{"compound": "tetragonal AlTa", "space_group": "P4/mmm, #123", "method": "PBEsol", "conventional cell volume [Å³]": 32.75, "number of atoms in the cell": 2}
{"compound": "tetragonal Ti2MnO4", "space_group": "P4_1, #76", "method": "r2SCAN+U", "conventional cell volume (28 atoms) [Å³]": 324.8}
{"compound": "orthorhombic Zn8N4H3F", "space_group": "C222, #21", "method": "PBEsol", "remark": "doubtful: it relaxed to a cell whose proportions differ from the given one's by over 8%", "conventional cell volume [Å³]": 330.4, "number of atoms in the cell": 32}
{"compound": "aluminium", "method": "LDA", "conventional cell volume [Å³]": 62.53, "number of atoms in the cell": 4}
{"compound": "tetragonal GaBe2CuTe4", "space_group": "I-42m, #121", "method": "r2SCAN+rVV10", "conventional cell volume [Å³]": 393.6, "number of formula units Z": 2}
{"compound": "B11 TiAu", "space_group": "P4/nmm", "method": "r2SCAN+SOC", "conventional cell volume (Z = 2) [Å³]": 66.96}
{"compound": "rhombohedral ordered Ge0.9Si0.1", "space_group": "R3m, #160", "method": "LDA", "conventional cell volume (hexagonal axes) [Å³]": 656.5, "number of atoms in the cell": 30, "volume per atom [Å³]": 21.88}
{"compound": "orthorhombic LuLaS3", "space_group": "Cmcm, #63", "method": "MACE-MPA-0 (machine-learned potential)", "conventional cell volume [Å³]": 470.8, "number of atoms in the cell": 20}
{"compound": "rhombohedral CsCO3", "space_group": "R-3c, #167", "method": "MACE-MPA-0 (machine-learned potential)", "remark": "doubtful: it relaxed to a cell whose proportions differ from the given one's by over 8%", "conventional cell volume (hexagonal axes, 30 atoms) [Å³]": 700.2, "volume per atom [Å³]": 23.34}
{"compound": "cubic ZnBa2H6", "space_group": "Fm-3m, #225", "method": "r2SCAN", "conventional cell volume [Å³]": 498.2, "number of formula units Z": 4}
{"compound": "3C-SiC", "space_group": "F-43m", "method": "non-SCC DFTB (tight binding)", "conventional cell volume (Z = 4) [Å³]": 84.27}
{"compound": "rhombohedral InCe3Li3S8", "space_group": "R-3m, #166", "method": "r2SCAN", "conventional cell volume (hexagonal axes) [Å³]": 1025, "number of atoms in the cell": 45}
{"compound": "Rb2CeBr5", "space_group": "Pnma", "method": "r2SCAN+U", "conventional cell volume (Z = 4) [Å³]": 1128, "volume per atom [Å³]": 35.26}
{"compound": "tetragonal PbPd5P", "space_group": "P4/mmm, #123", "method": "r2SCAN", "conventional cell volume (7 atoms) [Å³]": 113.3}
{"compound": "hexagonal MgYGe", "space_group": "P6_3/mmc, #194", "method": "PBE", "conventional cell volume [Å³]": 130.9, "number of formula units Z": 2}
{"compound": "B2 MgAg", "space_group": "Pm-3m", "method": "r2SCAN", "conventional cell volume (Z = 1) [Å³]": 36.06}